Simulation summary

Crystal & Space group & Case & Theory & Remark & Result \\
\hline
Mn$_{4}$IrGa & P2$_{1}$/m & - & r2SCAN & - & net magnetic moment μ 0.00 μ_B/atom \\
CaAl3 & Cmcm & - & r2SCAN & - & cell volume per atom 22.0 A^3/atom \\
wurtzite ZnO & - & - & r2SCAN & - & zinc 3d occupation number per atom 9.9; Zn 3d-band center vs. VBM (occupied states) -4.62 eV; oxygen 2p occupation number per atom 5.4; O 2p-band center vs. VBM (occupied states) -3.14 eV \\
Ba2Ag6InAl & C2/m & - & r2SCAN & - & elastic stiffness constant C$_{11}$ 71.6 GPa; elastic stiffness constant C$_{12}$ 39.8 GPa; elastic stiffness constant C$_{13}$ 37.7 GPa; elastic stiffness constant C$_{22}$ 57.9 GPa; elastic stiffness constant C$_{23}$ 42.0 GPa; elastic stiffness constant C$_{33}$ 75.1 GPa \\
BiScTeO$_{6}$ & P$\bar{3}$1c & p-type transport & r²SCAN + spin-orbit coupling & - & peak τ-scaled power factor σS²/τ at 600 K 20 ×10¹⁰ W/(m K² s); peak τ-scaled power factor σS²/τ at 900 K 31 ×10¹⁰ W/(m K² s) \\
Eu$_{3}$B$_{2}$S$_{6}$ & C2/c & - & r2SCAN & - & m$_{h}$ at 16° to the (100) plane normal 29 m_0 \\
CaYCuTe$_{3}$ & P2$_{1}$/m & (100) surface plane, terminated by CuTe over Ca, from the bulk band edges & HSE06 & - & surface IP 6.25 eV \\
PbZrO4 & I41/a & - & r2SCAN & - & hull distance 47 meV/atom; E$_{coh}$ per atom 5.62 eV per atom; ρ 8.24 g cm⁻³; energy of formation including the spin-orbit interaction -2.268 eV per atom \\
orthorhombic GdMnO$_{3}$ & - & (001) surface plane, 10.6 Å thick layer & HSE12 & not the ground state & surface IP 4.89 eV \\
monazite-type SrCrO$_{4}$ & - & - & r2SCAN & - & frequency of the highest polar LO mode 1016 1/cm \\
LiAlSi2O6 & C2/c & Li vacancy & DD-RSH-CAM & further charges may be stable & acceptor ionization energy (0/−) 2.61 eV; trap depth E$_{c}$ − E$_{t}$ (0/−) 7.36 eV \\
SrAl$_{2}$SiO$_{3}$N$_{2}$ & P2$_{1}$2$_{1}$2$_{1}$ & evaluated at temperature T = 600 K & r2SCAN & - & cutoff frequency for 50% of the phonon heat transport in 100 nm grains 146 1/cm; cutoff frequency for 90% of the phonon heat transport in 100 nm grains 584 1/cm \\